Calculated properties

When AgAuS in C2/c is calculated with r²SCAN50 (remark: doubtful: it includes the strain energy of another functional's geometry), the relative energy E$_{rel}$ (reference: P21/m ordering) is 11.74 meV/atom.